formula  space group  case  method  remark  result
NiSb2F8·6H2O  No. 14  -  r2SCAN+U+rVV10  -  electron effective mass m* 24.00 m₀
Zn2NCl  No. 33  -  DFT-r2SCAN  signs depend on the cell's orientation  r13^ion -10.6 pm/V; r23^ion -8.77 pm/V; r33^ion 4.85 pm/V; r51^ion -1.56 pm/V; r42^ion -1.18 pm/V
BaSr2Pt9  No. 166  -  DFT-r2SCAN  -  resistivity × MFP, worst axis 40.0 ×10⁻¹⁶ Ω m²
Tl2In3Br5  No. 12  -  r2SCAN+rVV10  -  E above hull 60 meV atom⁻¹; cohesive energy per atom 2.77 eV per atom; density 5.40 g/cm^3; heat of formation with spin-orbit effects included -0.728 eV per atom
RbCa2Nb3O10  P4/mmm  -  DFT-r2SCAN  -  shear modulus 34.2 GPa; tensile modulus 92.1 GPa; Poisson ratio 0.35; density 4.37 g/cm^3; bulk modulus (K) 92.5 GPa; elastic anisotropy index Aᵁ 14
CsTlGeSe2S  No. 2  -  r2SCAN+rVV10  -  formation enthalpy -0.79 eV per atom
Zn2VO(PO4)2  I4cm  -  r2SCAN+U  -  density 3.58 g/cm^3; formation energy with respect to competing phases 5 meV atom⁻¹
Y3Cu2In4  C2/m  -  DFT-r2SCAN  -  nearest-neighbour Cu–In distance 2.62 angstrom; nearest-neighbour Y–In distance 3.09 angstrom; nearest-neighbour Y–Cu distance 3.10 angstrom
Ta5Mo2  No. 166  -  DFT-r2SCAN  -  DOS within ~0.2 eV of EF 0.934 states/eV per atom
Re5Ga  Cmmm  +3% biaxial strain in the (100) plane, other dimensions held  DFT-r2SCAN  without LO-TO splitting  highest optical phonon frequency at Γ 186 1/cm
Tl6CdF8  No. 148  -  DFT-HSE06  -  computed direct band gap 4.11 eV; computed band gap including spin-orbit coupling 3.92 eV; computed direct gap Eg,dir with spin-orbit coupling included 3.94 eV
NbMoO4  No. 65  -  GW (G0W0 from HSE06)  -  computed energy band gap 1.06 eV
SrTeSe3  Pnma  Te vacancy, in the growth that favours it most  r2SCAN+rVV10 with HSE06 band edges  -  defect formation enthalpy with the Fermi energy at midgap 0.82 eV
LaRhPdP2  No. 129  -  DFT-r2SCAN  -  C11 234 GPa; C12 95.3 GPa; C13 106 GPa; C33 238 GPa; C44 76.7 GPa; C66 50.4 GPa
Sc5IrPd2  No. 140  -  DFT-r2SCAN  -  DOS at the Fermi level (SOC included) 0.86 per eV per atom
TiMnRuIr  F-43m  -  DFT-r2SCAN  -  formation enthalpy -0.63 eV per atom
SrIr2Ge2  I4/mmm  -  DFT-r2SCAN  -  free-carrier plasma frequency 4.0 eV; square root of the mean-square Fermi velocity 0.71 ×10⁶ m/s; density of states at the Fermi level for both spins 0.23 per eV per atom; λe-ph 0.23; transport electron-phonon coupling constant 0.25; median phonon energy weighted by α_tr²F(ω)/ω 12 meV
CsRbB2Cl8  No. 147  -  r2SCAN+rVV10  -  electric field gradient Vzz at Cs 5.35 ×10²¹ V/m²; Cs-site field-gradient asymmetry parameter 0.00; Cs NQCC (absolute value) 0.444 MHz; highest pure quadrupole resonance frequency of cesium 0.095 MHz; electric field gradient Vzz at Rb -0.71 ×10²¹ V/m²; Rb-site field-gradient asymmetry parameter 0.00
LaY2NC2  No. 164  biaxial ε∥ = -1%, (0001) plane  r2SCAN-L  -  DOS within ~0.2 eV of EF 1.073 states/eV per atom; energy difference ΔE with respect to the unstrained lattice 3.029 meV atom⁻¹; average in-plane stress (σxx + σyy)/2 (tensile > 0) -2.476 GPa
CrAu14Al  No. 38  -  DFT-r2SCAN  -  electric field gradient Vzz at Cr 0.63 ×10²¹ V/m²; Cr-site field-gradient asymmetry parameter 0.86; Cr NQCC (absolute value) 2.29 MHz; highest pure quadrupole resonance frequency of chromium 1.28 MHz; electric field gradient Vzz at Al 1.80 ×10²¹ V/m²; Al-site field-gradient asymmetry parameter 0.56
SrAcCrO4  I4mm  -  r2SCAN+U  -  mean atomic volume 13.9 A^3/atom
InGaSnF6  P3m1  -  DFT-r2SCAN  -  r2SCAN Eg w/o SOC 3.28 eV
NiSb2O4  P42/mbc  -  r2SCAN+U  -  K/G 2.94; longitudinal wave velocity 4.04 km/s; sound velocity vT (shear mode) 1.96 km/s; average elastic wave velocity vm 2.20 km/s; Debye temperature TD 265 K; theoretical minimum κL 0.72 W/(m·K)
eta-AuSn4(010)  No. 68  -  DFT-r2SCAN  -  ΔE_ads of undissociated CO2 at the r²SCAN level -0.06 eV